Computed values

Li₄RhOsO₆ (No. 12) | r2SCAN meta-GGA | magnetic moment 0.00 μB/formula unit
ScGa₂Al (No. 164) | r2SCAN meta-GGA | net magnetic moment 0.00 μB per formula unit
RbBePO4 (Pna21) | HSE06 hybrid DFT | total spin moment per formula unit 0.00 μB
Nb2Mo3WCr2N4 (I4mm) | r2SCAN meta-GGA (remark: doubtful; another spin order may be lower) | net moment per formula unit 4.11 μB
ScNi₄Be₈ (No. 139) | r2SCAN meta-GGA | net magnetic moment 0.00 μB per formula unit
Y₃Mg₂Ga (No. 164) | r2SCAN meta-GGA | magnetic moment per formula unit 0.00 μB
K₈TaMo₇O₂₄ (No. 123) | r2SCAN meta-GGA (remark: the magnetic order is undecided) | net moment per formula unit 0.29 μB
MnRhPtIn (No. 216) | WC (remark: another spin order may be lower) | magnetic moment per formula unit 4.64 μB
WCoBe (No. 74) | r2SCAN meta-GGA | magnetic moment per formula unit 1.69 μB
Hf2CoP2 (P63/mmc) | DFT (PBE) | net magnetic moment 0.29 μB per formula unit
MnP-type FeP (No. 62) | r2SCAN meta-GGA | magnetic moment 0.00 μB per formula unit
Mg2MnPd4Sb (R-3m) | r2SCAN meta-GGA | net magnetic moment 0.00 μB/formula unit